Computed values

[r2SCAN+U+rVV10] PtMn3O8 (R-3m, no. 166): V/N = 10.8 Å³ per atom
[RPA@r2SCAN] YTi2S (R3m, no. 160): ΔEf = -0.64 eV/atom
[the study of a defect in DD-RSH-CAM (with r2SCAN's lattice and size correction)] rutile HfO2, H at an interstitial site (H_i): EC − ED (DD-RSH-CAM) = 1.83 eV, DD-RSH-CAM acceptor transition level of the defect relative to the valence band maximum = 5.08 eV, distance of the deepest charge transition level from the closer band edge, calculated with DD-RSH-CAM = 1.83 eV, formation energy of interstitial H⁺ with the Fermi level at the valence band maximum (DD-RSH-CAM, H2 gas reference) = -2.97 eV
[r2SCAN shifted to the HSE06 gap] CaBi2O6Te (R3, no. 146): refractive index n (λ → ∞) = 2.26, optical dielectric constant = 5.09, n(589 nm) = 2.35, Δn (long-wavelength limit) = 0.117, optical anisotropy Δn (589 nm) = 0.140, Abbe number (νd) = 17
[DFT (r2SCAN)] AgLi3Cl4 (R3m, no. 160), +2% biaxial strain parallel to (0001) (remark: without LO-TO splitting): maximum zone-center phonon frequency (no LO-TO splitting) = 407 cm-1
[r2SCAN with HSE06 band edges] Y3TaO7 (C2221), Y on Ta's site: N_unpaired (q = 0) = 0.00, N_unpaired (q = -1) = 1, N_unpaired (q = -2) = 0.00
[r2SCAN+D3(BJ)] GeSbSe3 (R-3, no. 148): lowest zone-centre optic mode frequency (negative when imaginary) = 37.38 cm-1
[r2SCAN0] hardystonite (ZnCa2Si2O7): computed band gap = 7.06 eV
[r2SCAN with HSE06 band edges] BaGe4O9 (P321), Al on Ge's site, site 1a at 0 0 0: ZPL energy for electron capture by the 0 charge state = 3.49 eV, lattice relaxation energy for electron capture by the 0 charge state = 1.30 eV, average vibrational quantum for electron capture by a centre of charge 0 = 58 meV, HR factor S, lower limit (e⁻ capture, charge state 0) = 22.2, classical electron capture barrier ΔEb (initial charge 0) = 0.93 eV, vertical emission energy for radiative electron capture by the 0 state = 2.19 eV
[DFT (r2SCAN)] SnTi6Sb2, (10-10) thin film, with a thickness of about 12 Å, orientation given in the ordered crystal's own axes: density of states N(E) averaged over approximately EF ± 0.2 eV = 1.099 states/eV per atom
[hybrid DFT (HSE06)] Rb2CdO2 (Pbcn): computed direct gap Eg^dir = 2.72 eV, computed electronic band gap Eg with SOC included = 2.67 eV
[DFT (r2SCAN)] Pt2NiLa4 (C2/m, no. 12): computed electronic band gap Eg with SOC included = 0.00 eV
[r2SCAN+SOC] ThRaN2 (P6_3/mmc, no. 194): spin-orbit-induced spin splitting in the valence band = 0.00 meV, linear spin-splitting coefficient for holes = 0.00 eV Å, spin splitting ΔCB = 0.00 meV, conduction-band spin-splitting coefficient α = 0.00 eV Å
[DFT (r2SCAN)] AgMg3Ca (Cmmm, no. 65): imaginary dielectric function ε2 (interband only) at 3 eV = 3.7, imaginary dielectric function ε2 (interband only) at 5 eV = 2.2
[r2SCAN+rVV10] Fm-3m Au(100) on P42/mnm ZnSb2O6(100): shortest interfacial contact distance = 2.17 angstrom, interfacial dipole = -1.39 eV
[DFT (r2SCAN)] Co2RhGa3 (P4/mmm): imaginary dielectric function ε2 (interband only) at 0.5 eV = 38, imaginary dielectric function ε2 (interband only) at 0.75 eV = 35, imaginary dielectric function ε2 (interband only) at 1 eV = 23, imaginary dielectric function ε2 (interband only) at 1.25 eV = 22, imaginary dielectric function ε2 (interband only) at 1.5 eV = 18, imaginary dielectric function ε2 (interband only) at 2 eV = 18
[DFT (PBEsol)] InCu3Au2 (P-62m, no. 189): lowest zone-centre optic mode frequency (negative when imaginary) = 78.69 cm-1
[r2SCAN+rVV10] C14H14Br2NbO4 (C2/c, no. 15): V/N = 10.5 Å³ per atom
[DFT (r2SCAN)] CrCsH3 (P6_3/mmc, no. 194): orbital-resolved DOS at EF for Cr 3d (eV⁻¹ per Cr atom) = 0.18, orbital-resolved DOS at EF for H 1s (eV⁻¹ per H atom) = 0.036
[r2SCAN+rVV10 with HSE06 band edges] Mg2TeS (P3m1), S vacancy (remark: further charges may be stable): zero-phonon line for hole capture in charge state +1 = 1.20 eV, lattice reorganization energy λ (h⁺ capture, initial q = +1) = 1.34 eV
[r2SCAN with hybrid band edges] amorphous Sc0.7B0.3O1.5 on 4H-SiC (remark: a learned potential made the glass): ΔEv (4H-SiC relative to Sc0.7B0.3O1.5) = 2.46 eV
[MS0] Au3PO4 (P-43m, no. 215): ΔEf = -0.48 eV/atom
[r2SCAN shifted to the HSE06 gap] CuLi3Se2 (Ibam, no. 72): refractive index along the a axis at 589 nm = 2.27, RI at 589 nm (along b) = 2.26, n (E ∥ c, λ = 589 nm) = 2.27
[r2SCAN with HSE06 band edges] TaGe2 on CdS(000-1) (remark: this method failed a lab check: a barrier's change between two contacts on one III–V crystal; this method failed a lab check: a barrier's change between two nitrides or other such compounds on Si or Ge): n-SBH = 0.12 eV, p-SBH = 2.04 eV
[hybrid DFT (HSE06)] AgAlSiTe4 (I-4): computed minimum vertical band gap = 2.478 eV, hole eff. mass (directional harmonic avg.) = 0.343 m_e
[r2SCAN+rVV10] InMgYCl6 (P-31c, no. 163): Y 4d orbital occupancy per atom = 1.6, In 5s orbital occupancy per atom = 2.0, VBM-referenced center of mass of the occupied In 5s partial DOS = -1.75 eV, In 5p orbital occupancy per atom = 0.7, Cl 3p orbital occupancy per atom = 5.5, VBM-referenced center of mass of the occupied Cl 3p partial DOS = -2.90 eV
[r2SCAN+rVV10] ZnTiF6·6H2O (R-3, no. 148): highest phonon frequency ω_max = 3711 cm-1, ωLO,max at Γ = 3683 cm-1, average phonon frequency = 951 cm-1, Debye temperature from the first moment of the phonon density of states = 1825 K, maximum phonon gap = 1931 cm-1, zero-point vibrational energy = 176.9 meV/atom
[r2SCAN+rVV10 with HSE06 band edges] spinel ZnY2Se4, Y self-interstitial (Y_i) (remark: further charges may be stable): charge-state transition level (+3/+2) referenced to the VBM = 0.94 eV, charge-state transition level (+3/+2) under the CBM = 0.12 eV, charge-state transition level (+2/+1) referenced to the VBM = 1.00 eV, charge-state transition level (+2/+1) under the CBM = 0.06 eV, charge-state transition level (+1/0) referenced to the VBM = 1.04 eV, charge-state transition level (+1/0) under the CBM = 0.01 eV
[DFT (PBEsol)] VPbO2 (R-3m), +2% uniaxial strain along [11-20]: lowest zone-centre optic mode frequency (negative when imaginary) = 32.60 cm-1
[r2SCAN+U] Cr2Ag5F12 (C2/m, no. 12): energy above the convex hull = 51 meV/atom, ρ = 5.32 g/cc
[DFT (r2SCAN)] Pd3IrLa2Ge4 (P-4m2, no. 115): resistivity × MFP, worst axis = 92.4 ×10⁻¹⁶ Ω m²
[DFT (r2SCAN)] GaCuNiMn (F-43m, no. 216): imaginary dielectric function ε2 (interband only) at 0.5 eV = 20, imaginary dielectric function ε2 (interband only) at 0.75 eV = 8.8, imaginary dielectric function ε2 (interband only) at 1 eV = 9.0, imaginary dielectric function ε2 (interband only) at 1.25 eV = 9.6, imaginary dielectric function ε2 (interband only) at 1.5 eV = 14, imaginary dielectric function ε2 (interband only) at 2 eV = 10